Simulation summary

chalcopyrite CuAlTe2(110)/cubic BAs(110) interface by r²SCAN+rVV10 with HSE06 band edges => valence offset (film less substrate) -0.33 eV, conduction offset (film less substrate) 0.02 eV
cubic SnTe(111)/rhombohedral Ga2O3(0001) interface by r²SCAN+rVV10 with HSE06 band edges => valence offset (film less substrate) 4.26 eV, conduction offset (film less substrate) -0.121 eV
cubic PbSe(110)/trigonal Te(10-10) interface by r²SCAN+rVV10 with HSE06 band edges => valence offset (film less substrate) 0.431 eV
tetragonal CuBSe2(103)/tetragonal CuGaS2(103) interface by r²SCAN+rVV10 with HSE06 band edges (remark: not checked against measurements) => valence offset (film less substrate) 0.49 eV, conduction offset (film less substrate) 0.65 eV
cubic SrCl2(111)/orthorhombic LiB3O5(210) interface by r²SCAN+rVV10 with HSE06 band edges => valence offset (film less substrate) 1.13 eV, conduction offset (film less substrate) -0.65 eV
P42/mnm MnO2(100) on P42/mnm GeO2(100) by r²SCAN+rVV10 with HSE06 band edges => valence offset (film less substrate) 0.383 eV, conduction offset (film less substrate) -1.59 eV
B3 BeTe(110)/tetragonal MgAs4(100) interface by r²SCAN+rVV10 with HSE06 band edges => valence offset (film less substrate) -0.33 eV, conduction offset (film less substrate) 0.65 eV
orthorhombic Si2CN4(100)/cubic NbRuSb(110) interface by r²SCAN+rVV10 with HSE06 band edges => valence offset (film less substrate) -2.42 eV, conduction offset (film less substrate) 2.35 eV
orthorhombic YF3(010)/cubic SiC2N4(100) interface by r²SCAN+rVV10 with HSE06 band edges => valence offset (film less substrate) -3.90 eV, conduction offset (film less substrate) 0.85 eV
cubic KBr(100)/cubic SiC2N4(100) interface by r²SCAN+rVV10 with HSE06 band edges => valence offset (film less substrate) -0.231 eV, conduction offset (film less substrate) -0.278 eV
orthorhombic HfGeTe4(010)/orthorhombic Bi2S3(100) interface by r²SCAN+rVV10 with HSE06 band edges => valence offset (film less substrate) 1.25 eV, conduction offset (film less substrate) 0.271 eV
antifluorite Na2Te(111)/orthorhombic SrCaSi(100) interface by r²SCAN+rVV10 with HSE06 band edges => valence offset (film less substrate) -2.07 eV, conduction offset (film less substrate) -0.195 eV
cubic LiCl(100)/cubic BeSe(100) interface by r²SCAN+rVV10 with HSE06 band edges => valence offset (film less substrate) -3.56 eV, conduction offset (film less substrate) 0.993 eV
Fd-3m Ca2Ta2O7(100) on C2/c BiVO4(010) by r²SCAN+rVV10 with HSE06 band edges => valence offset (film less substrate) 0.141 eV, conduction offset (film less substrate) 0.714 eV
I41/amd LuVO4(110) on I41/amd YVO4(110), fit 2 by r²SCAN+rVV10 with HSE06 band edges => valence offset (film less substrate) 0.233 eV, conduction offset (film less substrate) 0.200 eV
cubic PbS(100)/cubic AlP(110) interface by r²SCAN+rVV10 with HSE06 band edges => valence offset (film less substrate) 0.99 eV
trigonal CaI2(0001)/tetragonal BaTiO3(210) interface by r²SCAN+rVV10 with HSE06 band edges => valence offset (film less substrate) -0.868 eV, conduction offset (film less substrate) 0.127 eV
orthorhombic CaNb2O4(010)/tetragonal MnF2(101) interface by r²SCAN+rVV10 with HSE06 band edges => valence offset (film less substrate) 4.52 eV, conduction offset (film less substrate) 1.80 eV
tetragonal Ba2CaWO6(112)/tetragonal CuInSe2(110) interface by r²SCAN+rVV10 with HSE06 band edges => valence offset (film less substrate) -2.82 eV, conduction offset (film less substrate) 0.68 eV
P63/mmc BaNiO3(10-10) on P63mc MgTe(10-10) by r²SCAN+rVV10 with HSE06 band edges => valence offset (film less substrate) -2.34 eV, conduction offset (film less substrate) -2.26 eV
tetragonal ZnSnAs2(110)/cubic GaSb(110) interface by r²SCAN+rVV10 (remark: not checked against measurements) => valence offset (film less substrate) -0.46 eV, conduction offset (film less substrate) -0.48 eV
Pmc21 AlGaN2(010) [wurtzite (10-10)] on Fm-3m LaN(100), fit 2 by r²SCAN+rVV10 with HSE06 band edges => valence offset (film less substrate) -1.40 eV, conduction offset (film less substrate) 2.34 eV
rhombohedral Bi2Se3(0001)/orthorhombic RuGa2(001) interface by r²SCAN+rVV10 with HSE06 band edges => valence offset (film less substrate) -1.21 eV
hexagonal CaAgP(0001)/hexagonal InN(0001)A interface by r²SCAN+rVV10 with HSE06 band edges => valence offset (film less substrate) 1.38 eV, conduction offset (film less substrate) 0.83 eV